{"compound": "cubic Si(111) covered by cubic Na2S(111)", "method": "r²SCAN+rVV10 with HSE06 band edges", "ΔE_v (Na2S relative to Si) [eV]": -2.39, "ΔE_c (Na2S relative to Si) [eV]": 0.0765}
{"compound": "cubic Ca3BiN(110) covered by tetragonal Ba2OTe(001), coincidence cell 2", "method": "r²SCAN+rVV10 with HSE06 band edges", "ΔE_v (Ba2OTe relative to Ca3BiN) [eV]": -2.69, "ΔE_c (Ba2OTe relative to Ca3BiN) [eV]": -0.986}
{"compound": "ε-GaSe(0001) covered by cubic GaP(111)B", "method": "r²SCAN+rVV10 with HSE06 band edges", "ΔE_v (GaP relative to GaSe) [eV]": 1.21, "ΔE_c (GaP relative to GaSe) [eV]": 1.64}
{"compound": "monoclinic SrGa4O7(100) covered by orthorhombic Si2N2O(100)", "method": "r²SCAN+rVV10 with HSE06 band edges", "ΔE_v (Si2N2O relative to SrGa4O7) [eV]": 0.0437, "ΔE_c (Si2N2O relative to SrGa4O7) [eV]": 2.32}